Calculated properties

a relaxation time of 10 fs in r²SCAN with spin-orbit coupling run on HgO in F-43m, #216, temperature: 300, doping: 20 finished: power factor S²σ at optimal electron doping at 300 K for a relaxation time of 10 fs = 11.7 μW/(cm K²), p-type power factor maximised over carrier concentration at 300 K for a 10 fs scattering time = 19.1 μW/(cm K²)
a relaxation time of 10 fs in r²SCAN with spin-orbit coupling run on ordered Ge0.5Si0.5 in P6_3mc, #186, temperature: 300, doping: 20 finished: power factor S²σ at optimal electron doping at 300 K for a relaxation time of 10 fs = 28.5 μW/(cm K²), p-type power factor maximised over carrier concentration at 300 K for a 10 fs scattering time = 4.3 μW/(cm K²)
a relaxation time of 10 fs in r²SCAN with spin-orbit coupling run on LuHI2 in R3m, #160, temperature: 300, doping: 19 finished: power factor S²σ at optimal electron doping at 300 K for a relaxation time of 10 fs = 22.9 μW/(cm K²), p-type power factor maximised over carrier concentration at 300 K for a 10 fs scattering time = 5.4 μW/(cm K²)
a relaxation time of 10 fs in PBE with spin-orbit coupling run on ordered HfBr0.5Cl0.5 in R3m, #160, temperature: 300, doping: 20 finished: power factor S²σ at optimal electron doping at 300 K for a relaxation time of 10 fs = 15.9 μW/(cm K²)